{"compound": "GaN₂Ti₇", "space_group": "#225", "system": "phosphorus-for-nitrogen substitution, 1 out of 8", "method": "r²SCAN+D3(BJ)-ATM", "remark": "doubtful: the average over energy may be far from the value at the Fermi level itself, and can even change the other way", "DOS near EF (about ±0.4 eV) [states/eV per atom]": 0.828}
{"compound": "Co₆CuNi₇", "space_group": "#156", "system": "silver-for-nickel substitution (site 6 of 7), 4.76% Ag-doped", "method": "r2SCAN", "DOS near EF (about ±0.4 eV) [states/eV per atom]": 0.912, "spin polarization ratio near the Fermi energy [%]": -70.85, "net spin magnetic moment per cell [Bohr magnetons]": 45.83, "largest atomic spin magnetic moment [Bohr magnetons]": 2.053}
{"compound": "B₅InP₃Sb₃", "space_group": "#156", "method": "HSE06", "DOS near EF (about ±0.4 eV) [states/eV per atom]": 0.116}
{"compound": "Ir₄Pt", "space_group": "#87", "method": "PBEsol", "DOS near EF (about ±0.4 eV) [states/eV per atom]": 1.048}
{"compound": "layered perovskite O₄RuSr₂", "space_group": "#139", "system": "antimony-for-ruthenium substitution, 1 out of 5", "method": "HSE06", "DOS near EF (about ±0.4 eV) [states/eV per atom]": 0.147}
{"compound": "CuAl2-type BCr₂", "system": "fluorine-for-boron substitution, 1 out of 8", "method": "r2SCAN", "DOS near EF (about ±0.4 eV) [states/eV per atom]": 0.934}
{"compound": "Cd₄SSn₂Te₅", "space_group": "#156", "method": "LDA", "DOS near EF (about ±0.4 eV) [states/eV per atom]": 0.203}
{"compound": "Ag₃Cu₂IrNi", "space_group": "#8", "method": "vdW-DF-C09", "DOS near EF (about ±0.4 eV) [states/eV per atom]": 0.794}
{"compound": "B₄Co₄La", "space_group": "#86", "method": "r²SCAN+SOC", "DOS near EF (about ±0.4 eV) [states/eV per atom]": 0.507}
{"compound": "Ba₂NbO₆Zr", "space_group": "#123", "system": "(1,1) superlattice", "method": "r2SCAN", "DOS near EF (about ±0.4 eV) [states/eV per atom]": 0.246}
{"compound": "C₃O₂Zr₆", "space_group": "#12", "system": "neutral missing zirconium atom (site 2 of 2), 33-atom supercell", "method": "TM", "DOS near EF (about ±0.4 eV) [states/eV per atom]": 0.295}
{"compound": "C₆Hf₄Nb₃", "space_group": "#166", "method": "SOGGA11", "DOS near EF (about ±0.4 eV) [states/eV per atom]": 0.415}
{"compound": "IrN₂Sr₂", "space_group": "#139", "method": "vdW-DF2", "DOS near EF (about ±0.4 eV) [states/eV per atom]": 0.595}
{"compound": "As₃GeNi₄Y₂", "space_group": "#115", "method": "HSE03", "DOS near EF (about ±0.4 eV) [states/eV per atom]": 0.374}
{"compound": "B₄Co₃Fe₄Ni", "space_group": "#38", "method": "HISS", "remark": "doubtful: the cell isn't fully relaxed", "DOS near EF (about ±0.4 eV) [states/eV per atom]": 0.223, "spin polarization ratio near the Fermi energy [%]": -0.23, "largest atomic spin magnetic moment [Bohr magnetons]": 3.133}
{"compound": "ZrNbN2", "space_group": "C2/m", "method": "PBEsol", "DOS near EF (about ±0.4 eV) [states/eV per atom]": 0.426}